DFT results

compound	symmetry	functional	result
Hf<sub>2</sub>CN	P-6m2, no. 187	GGA-PBEsol	cell volume V 94.83 Å³; number of atoms in the cell 8; volume per atom 11.85 Å³
scandium zinc oxide Sc<sub>2</sub>ZnO<sub>4</sub>	R3m, no. 160	GGA-PBE	cell volume V (hexagonal axes, 21 atoms) 264.8 Å³
Ba<sub>2</sub>Cu<sub>2</sub>Ga intermetallic	R-3m, no. 166	r²SCAN	cell volume V (hexagonal axes) 466.1 Å³; number of formula units Z 3
W<sub>4</sub>SeS<sub>7</sub>	Cm, no. 8	PET-OMat-S+D3(BJ) (machine-learned potential)	cell volume V (24 atoms) 430.4 Å³; volume per atom 17.93 Å³
HgCd3S3Te	R3m	PBEsol+D3	cell volume V (hexagonal axes, 24 atoms) 634.7 Å³
gallium tantalum selenide Ga<sub>2</sub>TaSe<sub>5</sub>	P1, no. 1	r²SCAN+rVV10	cell volume V 767.7 Å³; number of formula units Z 4; volume per atom 23.99 Å³
nickel manganese rhodium oxide NiMnRh<sub>2</sub>O<sub>6</sub>	R3, no. 146	r²SCAN+U	cell volume V (hexagonal axes, 30 atoms) 302.1 Å³; volume per atom 10.07 Å³
strontium iridium antimonide Sr<sub>3</sub>Ir<sub>2</sub>Sb<sub>4</sub>	C2/m, no. 12	r²SCAN+rVV10	cell volume V (Z = 2) 484.6 Å³
GaPTe<sub>3</sub>Se	P1, no. 1	r²SCANh	cell volume V 193.1 Å³; number of formula units Z 1
ZrNb<sub>2</sub>Si<sub>3</sub>Ge<sub>3</sub>	C2, no. 5	SevenNet-l3i5 (machine-learned potential)	cell volume V 290.9 Å³; number of formula units Z 2
FeCo2Ni3	P21/m	r²SCAN	cell volume V 129.8 Å³; number of formula units Z 2
potassium sulfide KS	P6<sub>3</sub>/mmc, no. 194	BLYP	cell volume V 260.4 Å³; number of atoms in the cell 8
zirconium chloride ZrCl	R-3m, no. 166	PBE+D3(BJ)	cell volume V (hexagonal axes) 266.1 Å³; number of atoms in the cell 12
cesium magnesium scandium iodide CsMgScI<sub>6</sub>	P312, no. 149	r²SCAN+rVV10	cell volume V 412.6 Å³; number of formula units Z 1
LiZn<sub>2</sub>BS<sub>4</sub>	Pnma, no. 62	HSE	cell volume V (Z = 4) 574.4 Å³
CaAu<sub>2</sub> intermetallic	Fd-3m, no. 227	GGA-PBE	cell volume V (Z = 8) 523.9 Å³